First-principles data

1. B$_8$LuRh$_8$Y (P-4m2): DFT-r2SCAN magnetic moment 0.00 μB/atom
2. AuS$_4$Ta$_2$ (Imm2): DFT-r2SCAN magnetic moment 0.00 μB/atom
3. RbHgZnF6 (F-43m): DFT-r2SCAN (remark: the magnetic order is undecided) magnetic moment 0.03 μB/atom
4. NiPt$_3$Te$_8$ (C2/m): r²SCAN+rVV10 magnetic moment 0.06 μB/atom
5. Cr$_2$NiRh$_6$ (Fmmm): DFT-r2SCAN magnetic moment 0.22 μB/atom
6. As$_3$Ge$_3$Sc$_{10}$ (P-62m): DFT-r2SCAN magnetic moment 0.00 μB/atom
7. Ca2CuO3 (Immm): B3LYP (remark: in its own antiferromagnetic order) magnetic moment 0.00 μB/atom
8. NaNiUSe3 (Cmcm): DFT-r2SCAN magnetic moment 0.17 μB/atom
9. BFe$_{14}$Y$_2$ (P4$_2$/mnm): r²SCAN+D3 magnetic moment 1.94 μB/atom [observed: saturation moment per atom = 1.79 μB (tetragonal R2Fe14B, 77 K)]
10. Ag$_4$Cu$_4$Ru (I4/mmm): HISS magnetic moment 0.20 μB/atom
11. (H$_3$O)Cr(H$_5$O$_2$)F$_5$·2H$_2$O (Pc): r²SCAN+U+rVV10 magnetic moment 0.00 μB/atom
12. Ni$_5$Te (P-62m): DFT-r2SCAN magnetic moment 0.00 μB/atom
13. Co$_8$TaW$_3$ (P-4m2): optB86b-vdW magnetic moment 0.15 μB/atom
14. Na$_2$Ni(SeO$_4$)$_2$·2H$_2$O (P-1): r²SCAN+U magnetic moment 0.00 μB/atom
15. B$_2$O$_5$Tl$_2$Zn (C2/c): DFT-r2SCAN magnetic moment 0.00 μB/atom
16. Co9ZnGa2 (P4/mmm), -1.5% biaxial strain in the (001) plane: TM magnetic moment 1.08 μB/atom
17. Bi3O3S (R-3): DFT-r2SCAN magnetic moment 0.00 μB/atom
18. C$_{16}$H$_{28}$N$_2$NiO$_8$ (P-1): r²SCAN+rVV10 magnetic moment 0.04 μB/atom
19. BiC$_2$InZr$_3$ (P3m1): DFT-r2SCAN magnetic moment 0.00 μB/atom
20. AsSe$_2$ (P2$_1$): r²SCAN+rVV10 magnetic moment 0.00 μB/atom
21. FeIr2 (C2/m), (001) surface, 12.1 Å film: DFT-r2SCAN (remark: not the ground state) magnetic moment 1.08 μB/atom
22. V6Cr5Ru (Immm): DFT-r2SCAN magnetic moment 0.21 μB/atom
23. AlDy$_2$KO$_5$ (I4/mcm): DFT-r2SCAN (remark: 4f moments left out) magnetic moment 0.00 μB/atom
24. Co$_3$V$_2$ (I4/mmm), at 16 GPa: PBEsol+SOC magnetic moment 0.36 μB/atom